Ca2MoO4 (Pbca, no. 61) | r2SCAN+U | magnetic moment: 0.00 μB/formula unit
BaFePtO6 (P-31c) | r2SCAN (remark: another spin order may be lower) | magnetic moment: 2.04 μB/formula unit
Zr6Ni16Ge7 (Fm-3m) | PBE | magnetic moment: 0.00 μB/formula unit
Ba4InPu3O12 (Im-3m, no. 229) | r2SCAN | magnetic moment: 11.0 μB/formula unit
Er6Ni5Si5I (P-6m2, no. 187) | r2SCAN (remark: 4f moments left out) | magnetic moment: 0.00 μB/formula unit
rocksalt bismuth monoselenide | r2SCAN+rVV10 | magnetic moment: 0.00 μB/formula unit
Cs2In2TeS3 (Cm, no. 8) | r2SCAN+rVV10 | magnetic moment: 0.00 μB/formula unit
FeNi2Au (R-3m, no. 166) | vdW-DF-cx (remark: another spin order may be lower) | magnetic moment: 3.98 μB/formula unit
BaLaAuZnSi2 (P3m1) | r2SCAN | magnetic moment: 0.00 μB/formula unit
La2Au2Sn (P4/mbm, no. 127) | PBE | magnetic moment: 0.00 μB/formula unit
Ca5Sn2As6 (Pbam, no. 55) | r2SCAN | magnetic moment: 0.00 μB/formula unit
Bi2AlS2Cl5 (P-1, no. 2) | PBE | magnetic moment: 0.00 μB/formula unit
ThAuGe (P-6m2, no. 187) | r2SCAN | magnetic moment: 0.00 μB/formula unit
FeBC (P63mc, no. 186) | optB86b-vdW (remark: another spin order may be lower) | magnetic moment: 2.57 μB/formula unit
ErCoGe (Pnma, no. 62) | r2SCAN (remark: 4f moments left out) | magnetic moment: 0.00 μB/formula unit
Ni2PdGe2 (Cmcm, no. 63) | r2SCAN | magnetic moment: 0.00 μB/formula unit
Y8GaSn2 (C2/m, no. 12) | r2SCAN | magnetic moment: 0.54 μB/formula unit
HfVSe4 (Pc, no. 7) | SCAN (remark: another spin order may be lower) | magnetic moment: 1.01 μB/formula unit
U2Co3BeSi4 (P-4m2, no. 115) | r2SCAN | magnetic moment: 0.00 μB/formula unit
BaSi4O9 (P-6c2, no. 188) | HSE06 | magnetic moment: 0.00 μB/formula unit
WPtZn (F-43m, no. 216) | r2SCAN | magnetic moment: 0.00 μB/formula unit
NaLiSr2Th2Cu5Si5 (R3m) | r2SCAN+rVV10 | magnetic moment: 0.00 μB/formula unit
V2CrCo3Ga2 (Pn-3m, no. 224) | r2SCAN | magnetic moment: 1.01 μB/formula unit
Fe6PbSi (R-3m, no. 166) | BEEF-vdW (remark: another spin order may be lower) | magnetic moment: 11.56 μB/formula unit